At the r²SCAN level, SrAlH5 in Pbcm shows an rms atomic displacement of strontium per Cartesian direction at 0 K of 0.046 Å, an rms atomic displacement of aluminum per Cartesian direction at 0 K of 0.054 Å and an rms atomic displacement of hydrogen per Cartesian direction at 0 K of 0.142 Å.

According to optB88-vdW, the vanadium telluride V2Te in P4/nmm (remark: without LO-TO splitting) has a top zone-centre optical mode of 291 1/cm.

According to r²SCAN, the Mg_{Al}-Zr_{Al} associate in aluminum nitride AlN has a ΔE relative to the closest pair (lowest found, q = 0, d = 4.37 Å) of 0.19 eV.

According to N12, ordered ZnHf0.5Ti0.5N2 in P2/m has a conduction-band effective mass of 0.67 m0.

According to r²SCAN, the cobalt indium nitride Co3InN in Pm-3m has a mass density of 9.11 g/cm3, a cohesive energy Ec of 4.25 eV per atom and a DOS at the Fermi level of 0.30 per eV per atom.

According to GGA-PBEsol, ZrMnIr in Imma has a formation energy per atom of -0.6 eV per atom.

At the r²SCAN+U+rVV10 level, the iron platinum chloride Fe2PtCl8 in C2/m shows a spacing between the uppermost valence band and the next one of like spin of 0.00 eV.

According to r²SCAN, Ca2Au3Sn in Pmm2 has a bulk modulus K of 63 GPa.

According to GGA-PBEsol, InAl2NAs2 in I-4m2 (+3% (001) biaxial strain) has a lowest zone-center optical phonon frequency (negative if imaginary) of 56.95 1/cm.

According to r²SCAN, YMgAu2 in P4/mmm has an ε1 at 633 nm of -15 and an ε2 at 633 nm of 10.

At the r²SCAN level, the (31-3) surface of intermetallic Sc3Au2Ga4 in C2/m (Sc3Au2Ga4 termination above Sc3Au2Ga4) shows a γ_surf of 1.4 J/m².

At the r²SCAN with HSE06 band edges level, H_{i} in lithium niobium oxide LiNb3O8 in Cmcm (remark: further charges may be stable) shows a number of unpaired electrons in the +1 charge state of 0.00 and a number of unpaired electrons in the 0 charge state of 1.

According to r²SCAN with HSE06's shift, melt-quenched amorphous 35.1In2O3–37.8SnO2–27ZnO (mol%) (remark: a learned potential made the glass) has a refractive index at 633 nm of 2.096.

According to r²SCAN+U+rVV10, CsTlFe2Cl6 in C2/c has a distance to the convex hull of 109 meV/atom, a mass density of 3.66 g/cm3 and a formation enthalpy with spin-orbit coupling of -1.354 eV per atom.

At the r²SCAN+rVV10 level, KAgSiAs2 in Cmme shows a Vzz(K) of 0.054 ×10²¹ V/m², a K quadrupolar asymmetry parameter ηQ of 0.12, an abs(CQ) for K of 0.079 MHz, a frequency of the uppermost K NQR line of 0.040 MHz, a Vzz(Ag) of -21.1 ×10²¹ V/m² and an Ag quadrupolar asymmetry parameter ηQ of 0.34.

According to r²SCAN, Y3ScC2S2 in P3m1 has a formation energy per atom of -1.5 eV per atom.